Simulation summary

compound  symmetry  system  theory  result
Ca2IrZnN  P4/mmm, No. 123  recoil-free γ-ray resonance absorption by iridium-193  DFT-r2SCAN  Ir Mössbauer isomer shift with respect to iridium metal 1.26 mm/s
LaIrZn  Pnma, No. 62  recoil-free γ-ray resonance absorption by iridium-193  DFT-r2SCAN  Ir Mössbauer isomer shift with respect to iridium metal 1.66 mm/s
Zr2IrAu  Amm2, No. 38  recoil-free γ-ray resonance absorption by iridium-193  DFT-r2SCAN  Ir Mössbauer isomer shift with respect to iridium metal 1.78 mm/s
Sr2Ag2IrO6  C2/m, No. 12  recoil-free γ-ray resonance absorption by iridium-193  DFT-r2SCAN  Ir Mössbauer isomer shift with respect to iridium metal 0.71 mm/s
Ca2IrCdN  P4/mmm, No. 123  recoil-free γ-ray resonance absorption by iridium-193  DFT-r2SCAN  Ir Mössbauer isomer shift with respect to iridium metal 1.12 mm/s
Ir2AuGa2  P4/mbm, No. 127  recoil-free γ-ray resonance absorption by iridium-193  DFT-r2SCAN  Ir Mössbauer isomer shift with respect to iridium metal -0.74 mm/s
MgIrSn  F-43m, No. 216  recoil-free γ-ray resonance absorption by iridium-193  DFT-r2SCAN  Ir Mössbauer isomer shift with respect to iridium metal 0.77 mm/s; quadrupole splitting ΔE_Q of Ir 0.00 mm/s
PtIrSe4  P2/m, No. 10  recoil-free γ-ray resonance absorption by iridium-193  r²SCAN+rVV10  Ir Mössbauer isomer shift with respect to iridium metal -0.44 mm/s
Ba2Rh3IrGe4  P-4m2  193Ir Mössbauer spectrum  DFT-r2SCAN  Ir Mössbauer isomer shift with respect to iridium metal -0.37 mm/s
Ti6IrHg  Pm-3  193Ir Mössbauer spectrum  DFT-r2SCAN  Ir Mössbauer isomer shift with respect to iridium metal 1.81 mm/s
MoNiIr  Imm2, No. 44  recoil-free γ-ray resonance absorption by iridium-193  DFT-r2SCAN  Ir Mössbauer isomer shift with respect to iridium metal 1.12 mm/s
La4NiIr2  C2/m, No. 12  recoil-free γ-ray resonance absorption by iridium-193  DFT-r2SCAN  Ir Mössbauer isomer shift with respect to iridium metal 3.19 mm/s
Sc6IrCu5  Cmmm, No. 65  recoil-free γ-ray resonance absorption by iridium-193  DFT-r2SCAN  Ir Mössbauer isomer shift with respect to iridium metal 2.14 mm/s
Sr2IrIn2  C2/m, No. 12  recoil-free γ-ray resonance absorption by iridium-193  DFT-r2SCAN  Ir Mössbauer isomer shift with respect to iridium metal 0.58 mm/s
Fe2Ni9Ir  P4/mmm, No. 123  recoil-free γ-ray resonance absorption by iridium-193  DFT-r2SCAN  Ir Mössbauer isomer shift with respect to iridium metal 0.77 mm/s
La2IrPdZn  P4/nmm, No. 129  recoil-free γ-ray resonance absorption by iridium-193  DFT-r2SCAN  Ir Mössbauer isomer shift with respect to iridium metal 3.55 mm/s